DFT results

Crystal & Symmetry & System & Method & Remark & Result & measured \\
\hline
orthorhombic AlNi$_{3}$Ti$_{2}$ & Cmmm, no. 65 & - & r2SCAN & - & bare conduction-electron plasma energy E$_{p}$ 3.67 eV; minimum unscreened plasma energy over polarizations 2.47 eV; lowest plasmon frequency 16.05 eV; solar absorptivity of the opaque material 46 %; daylight transmittance of a 10 nm film 26 %; hyperbolic bandwidth 0.00 eV & - \\
monoclinic Cu$_{2}$ScZrSi$_{2}$ & P2$_{1}$/m, no. 11 & 1 + 1 superlattice & r2SCAN & - & average distance between Zr and its 16 nearest neighbours 3.030 Å; average distance between Sc and its 16 nearest neighbours 3.034 Å & - \\
In0.9375Al0.0625As0.9375Sb0.0625/In0.6875Al0.1875Ga0.125As on InP(110) & - & - & HSE06 + spin-orbit coupling & - & ΔE$_{c}$ (In$_{0.6875}$Al$_{0.1875}$Ga$_{0.125}$As relative to In$_{0.9375}$Al$_{0.0625}$As$_{0.9375}$Sb$_{0.0625}$) 0.160 eV; ΔE$_{v}$ (In$_{0.9375}$Al$_{0.0625}$As$_{0.9375}$Sb$_{0.0625}$ relative to In$_{0.6875}$Al$_{0.1875}$Ga$_{0.125}$As) 0.266 eV; computed band gap of In$_{0.9375}$Al$_{0.0625}$As$_{0.9375}$Sb$_{0.0625}$ 0.389 eV; computed band gap of In$_{0.6875}$Al$_{0.1875}$Ga$_{0.125}$As 0.816 eV & - \\
trigonal BiSb$_{5}$Te$_{9}$ & P3m1, no. 156 & - & LDA & doubtful: it includes the strain energy of another functional's geometry & E$_{form}$ -0.12 eV/atom & - \\
orthorhombic Hf$_{2}$Si$_{3}$Ge & Amm2, no. 38 & - & PBEsol & - & E$_{form}$ -0.63 eV/atom & - \\
hexagonal Sr$_{3}$C$_{3}$Te & P$\bar{6}$m2, no. 187 & - & r2SCAN & - & Raman shift of the strongest line 150 1/cm; percentage of the total Raman spectral area in the strongest line 51; scattering efficiency of the strongest Raman line 650 ×10⁻⁹ per cm per sr; Raman efficiency (total) 1300 ×10⁻⁹ per cm per sr; directionally averaged high-frequency permittivity 5.40 & - \\
orthorhombic In$_{5}$MoHf$_{6}$ & Cmmm, no. 65 & - & r2SCAN & - & real part of the dielectric constant at a wavelength of 633 nm 4.0; optical dielectric constant (imaginary part, 633 nm) 23 & - \\
tetragonal CuLaTe$_{2}$ & P$\bar{4}$2$_{1}$m, no. 113 & - & r²SCAN+rVV10 & - & ΔE$_{hull}$ 231 meV atom⁻¹; E$_{coh}$ per atom 4.34 eV/atom; crystal density 5.95 g cm⁻³; formation energy per atom including spin-orbit coupling -0.994 eV/atom & - \\
monoclinic In$_{5}$N$_{2}$PAs$_{2}$ & Cm, no. 8 & - & PET-OMat-S (machine-learned potential) & without LO-TO splitting & highest Γ-point phonon frequency 471 1/cm & - \\
Ta-Pb-O glass (cation ratio Ta:Pb = 56:44) & - & - & r²SCAN+rVV10 & a learned potential made the glass & mass per unit volume 8.041 g cm⁻³; E 53.430 GPa; mean cation coordination number 5.589; mean bond length ⟨d⟩ 2.209 Å; ΔE$_{form}$ -2.530 eV/atom & - \\
orthorhombic Ti$_{2}$Mg$_{3}$O$_{7}$ & Cmc2$_{1}$, no. 36 & - & r2SCAN & - & avg. Bader vol. (Mg) 4.8 Å3; avg. Bader vol. (Ti) 6.7 Å3; avg. Bader vol. (O) 13.3 Å3 & - \\
ZrSiO$_{4}$ glass & - & Si-site P & HSE06 & this method failed its lab check; a learned potential made the glass; the carrier often lies away from the defect & standard deviation of the (+1/0) charge transition level above the VBM across sites 0.23 eV; standard deviation of the (0/-1) charge transition level above the VBM across sites 0.49 eV & - \\
tetragonal Zn$_{4}$PdIr$_{2}$ & I4/mmm, no. 139 & - & r2SCAN & - & a 5.955 Å; unit-cell parameter c 5.923 Å; crystal density 11.89 g cm⁻³; average nearest-neighbor distance ⟨d$_{NN}$⟩ 2.574 Å & - \\
orthorhombic Nb$_{2}$Cs$_{5}$S$_{4}$Cl$_{9}$ & Immm, no. 71 & - & r²SCAN+rVV10 & - & ΔE$_{hull}$ 0.0 meV atom⁻¹; E$_{coh}$ per atom 3.92 eV/atom; crystal density 3.58 g cm⁻³ & - \\
Ag$_{0.5}$K$_{0.5}$NbO$_{3}$–YScO$_{3}$ heterointerface, coherently strained to (001)-oriented GdScO$_{3}$ & - & - & a dielectric-dependent hybrid + spin-orbit coupling & - & ΔE$_{v}$ (Ag0.5K0.5NbO3 relative to YScO3) 0.395 eV; computed band gap of Ag0.5K0.5NbO3 2.736 eV; computed band gap of YScO$_{3}$ 6.651 eV & - \\
LaCu2Zn & Pnma & - & r2SCAN & - & modulus of the zinc nuclear quadrupole coupling e²Qq/h 9.65 MHz; highest Zn NQR frequency 2.77 MHz & - \\
Ta on Ga2AsP(001) & - & - & r2SCAN & - & interfacial energy 0.292 J m⁻² & - \\
tetragonal Sn$_{2}$Pt$_{9}$Mo & P4/mmm, no. 123 & - & r²SCAN + spin-orbit coupling & - & spin-only magnetisation 0.09 T & - \\
rhombohedral Rh$_{3}$La$_{2}$Ge & R$\bar{3}$m, no. 166 & -1.5% biaxial strain in the (0001) plane & PBEsol & - & average volume per atom 18.0 Å^3/atom & - \\
orthorhombic Cd$_{5}$S$_{2}$Te$_{3}$ & Imm2, no. 44 & - & PBEsol & doubtful: the gap is so narrow that the bands may be inverted & direction-averaged hole mass m$_{h}$ (harmonic mean) 0.398 m₀ & - \\
orthorhombic Ir$_{2}$TiBa$_{4}$O$_{10}$ & Cmc2$_{1}$, no. 36 & - & r2SCAN & - & electric field gradient V$_{zz}$ at Ti 0.89 ×10²¹ V/m²; modulus of the titanium nuclear quadrupole coupling e²Qq/h 5.30 MHz; highest Ti NQR frequency 1.13 MHz & - \\
Si$_{23.9}$Y$_{15.9}$O$_{37.3}$N$_{22.9}$ glass & - & - & r2SCAN & a learned potential made the glass & energy of formation per atom -2.517 eV/atom & - \\
La2InSn & P4/mmm & - & PBEsol & - & bulk modulus B 55 GPa & - \\
MnV2O4 & I41/a & - & r²SCAN+U & - & modulus of rigidity (G) 59.2 GPa; E 160 GPa; Poisson's coefficient ν 0.35; crystal density 4.72 g cm⁻³; bulk modulus −V(∂P/∂V) 174 GPa; universal anisotropy index A^U 0.47 & MnV2O4 (cubic spinel, Fd-3m): density = 4.76 g/cm³ (pycnometry) \\
orthorhombic Al$_{5}$PdFeSr & Imm2, no. 44 & - & r2SCAN & - & μ_0M_s 0.17 T; spin polarization of the density of states at the Fermi level -24 % & - \\
cubic AlRuMnNb & F$\bar{4}$3m, no. 216 & - & r2SCAN & - & magnetic moment per atom 0.00 Bohr magnetons per atom & - \\
triclinic C$_{9}$H$_{7}$BrCuN$_{3}$O$_{2}$ & P$\bar{1}$, no. 2 & - & r²SCAN+rVV10 & - & E$_{form}$ -0.20 eV/atom & - \\
K3AuSn4 & Pmmn & (010) surface, ending in K over Sn, from the bulk band edges & HSE06 & The ionisation energy lies outside the usual range, so it may be wrong & surface ionization energy 1.87 eV & - \\
orthorhombic ZnBaF$_{4}$ & Cmc2$_{1}$, no. 36 & n-type conduction & r²SCAN + spin-orbit coupling & - & (PF/τ)_max (300 K) 3.0 ×10¹⁰ W/(m K² s); (PF/τ)_max (600 K) 8.4 ×10¹⁰ W/(m K² s); (PF/τ)_max (900 K) 15 ×10¹⁰ W/(m K² s) & - \\
rhombohedral Ag$_{3}$PS$_{3}$ & R3c, no. 161 & - & HSE06 & - & computed direct band gap 2.59 eV; bandgap calculated with spin–orbit coupling (SOC) 2.06 eV & - \\
rhombohedral NpIn$_{2}$KCl$_{6}$ & R3, no. 146 & - & r²SCAN+rVV10 shifted to the HSE06 gap & - & optical absorption edge at 1 μm⁻¹ (direct transitions only) 4.22 eV; computed E$_{onset}$ − E$_{g}$ 0.68 eV; optical absorption edge at 10 μm⁻¹ (direct transitions only) 5.03 eV; α at 589 nm (direct transitions only) 0.00 per μm; η$_{max}$ of an ideal 0.5 μm thick solar cell (direct transitions only) 0.2 % & - \\
monoclinic BiCeLi$_{2}$S$_{4}$ & P2/m, no. 10 & - & r2SCAN & - & mean Bader charge on lithium atoms 0.91 e; mean Bader charge on cerium atoms 1.86 e; mean Bader charge on bismuth atoms 1.37 e; mean Bader charge on sulfur atoms -1.26 e & - \\